DFT results

Compound; Symmetry; Functional; Result
Hf3ZrO8; I-42m; r²SCAN; "unit cell volume 267.6 Å³; number of formula units Z 2"
LaAsO4; I41/amd; SevenNet-0 (machine-learned potential); unit cell volume (24 atoms) 369.6 Å³
Cu3ScS4; Cmmm; HSE06; unit cell volume (Z = 2) 254.9 Å³
NaLuSe2; R-3m; MACE-MPA-0 (machine-learned potential); "unit cell volume (hexagonal axes) 300.5 Å³; number of formula units Z 3; volume per atom 25.04 Å³"
K3Ba6BiSb2O3; C2/m; HSE06; "unit cell volume 927.7 Å³; number of formula units Z 2"
I-AuBr; -; r2SCAN+D4; "unit cell volume 453.8 Å³; number of atoms in the cell 16"
rock-salt MgTe; -; r²SCAN; "unit cell volume 210.6 Å³; number of atoms in the cell 8"
TaCoRh6; P4/mmm; SevenNet-l3i5 (machine-learned potential); "unit cell volume 114.1 Å³; number of atoms in the cell 8"
InGaAlP3; P3m1; PBEsol; "unit cell volume 131.5 Å³; number of atoms in the cell 6; volume per atom 21.92 Å³"
NaPb; P4/mmm; r²SCAN; unit cell volume (Z = 1) 55.69 Å³
TiMo4Cu; F-43m; PBEsol; unit cell volume (Z = 4) 382.6 Å³
Hf2O2N; Immm; r2SCAN+D4; unit cell volume (10 atoms) 129.9 Å³
BaSrHf2O6; P4/mmm; PBE; "unit cell volume 144.8 Å³; number of formula units Z 1"
Ga4Al3Sb4As3; Imm2; PBEsol; "unit cell volume 733.2 Å³; number of atoms in the cell 28"
CoBO3; R-3c; r2SCAN+U; "unit cell volume (hexagonal axes) 235.2 Å³; number of atoms in the cell 30"
Y2GaTe; R-3m; WC; unit cell volume (hexagonal axes, Z = 3) 316.8 Å³
Al2O; P-3m1; r2SCAN+rVV10; "unit cell volume 72.96 Å³; number of atoms in the cell 6"
NiCuAl; Imm2; PET-OMat-S (machine-learned potential); "unit cell volume (6 atoms) 72.41 Å³; volume per atom 12.07 Å³"
SrLa2MnO6; P21/m; r2SCAN+U; "unit cell volume 543.2 Å³; number of atoms in the cell 40"
K3AgMg4(PO4)4·4H2O; P1; r²SCAN; unit cell volume (Z = 1) 433.6 Å³
Th7Ir3; P63mc; r²SCAN; "unit cell volume 554.6 Å³; number of formula units Z 2"
Ti4Ni2O; Fd-3m; MS2; unit cell volume (Z = 16) 1427 Å³
Ti2AlAs; Imm2; MACE-MPA-0 (machine-learned potential); "unit cell volume 131.7 Å³; number of formula units Z 2"
Ge3Si2C; P3m1; r2SCAN+SOC; unit cell volume (Z = 1) 109.1 Å³